First-principles data

PBEsol+DMFT predicts that Ti3Pd5 (space group P4/mmm, #123) (+3% biaxial strain in the (001) plane, other dimensions held) has an electronic specific heat coefficient of 13.920 mJ/(mol K²).
PBEsol+DMFT gives CrP (space group C2/c, #15) an electronic specific heat coefficient of 6.150 mJ/(mol K²).
PBEsol+DMFT gives TiN (space group F-43m) an electronic specific heat coefficient of 2.316 mJ/(mol K²). Experimentally, TiN (Fm-3m) has a Sommerfeld coefficient of 2.5 mJ/(mol K²) (low-temperature specific heat).
PBEsol+DMFT gives Co2Pt(110) (space group I4/mmm, #139) (7.4 Å film) an electronic specific heat coefficient of 56.61 mJ/(mol K²).